Crystal & Symmetry & Theory & Result \\
\hline
tetragonal Ba$_2$CuSe$_2$I$_2$ & I4/mmm & r²SCAN+rVV10 & energy above hull 4 meV/atom; cohesive energy 4.06 eV/atom; states at Fermi level 0.17 per eV per atom; unenhanced Sommerfeld coefficient 2.87 mJ/(mol K²); density 5.59 g/cm³; formation energy with spin-orbit coupling -1.640 eV/atom \\
orthorhombic Hf$_2$Mo$_3$B$_4$ & Pnma & r2SCAN & energy above hull 0.0 meV/atom; cohesive energy 6.77 eV/atom; states at Fermi level 0.22 per eV per atom; unenhanced Sommerfeld coefficient 4.59 mJ/(mol K²); density 10.56 g/cm³; formation energy with spin-orbit coupling -0.724 eV/atom \\
monoclinic NbFe$_2$Pd$_6$ & C2/m & r2SCAN & energy above hull 35 meV/atom; cohesive energy 4.73 eV/atom; states at Fermi level 0.64 per eV per atom; unenhanced Sommerfeld coefficient 13.50 mJ/(mol K²); density 10.62 g/cm³ \\
tetragonal HfZr$_2$Pd$_2$ & P4/mbm & r2SCAN & energy above hull 68 meV/atom; cohesive energy 5.70 eV/atom; states at Fermi level 0.89 per eV per atom; unenhanced Sommerfeld coefficient 10.45 mJ/(mol K²); density 9.71 g/cm³; formation energy with spin-orbit coupling -0.508 eV/atom \\
tetragonal Sr$_3$Ca$_{12}$Al & P4/mmm & r2SCAN & energy above hull 50 meV/atom; cohesive energy 2.12 eV/atom; states at Fermi level 0.92 per eV per atom; unenhanced Sommerfeld coefficient 34.7 mJ/(mol K²); density 1.89 g/cm³ \\
HgIn & R-3m & r2SCAN & energy above hull 0.0 meV/atom; cohesive energy 1.45 eV/atom; states at Fermi level 0.43 per eV per atom; unenhanced Sommerfeld coefficient 2.02 mJ/(mol K²); density 10.16 g/cm³; formation energy with spin-orbit coupling -0.043 eV/atom \\
Mg2Rh12As7 & P-6 & r2SCAN & energy above hull 42 meV/atom; cohesive energy 4.78 eV/atom; states at Fermi level 0.47 per eV per atom; unenhanced Sommerfeld coefficient 23.3 mJ/(mol K²); density 9.35 g/cm³ \\
orthorhombic CrPd$_5$Cu$_2$ & Pbam & r2SCAN & energy above hull 25 meV/atom; cohesive energy 4.09 eV/atom; states at Fermi level 0.53 per eV per atom; unenhanced Sommerfeld coefficient 9.92 mJ/(mol K²); density 10.54 g/cm³ \\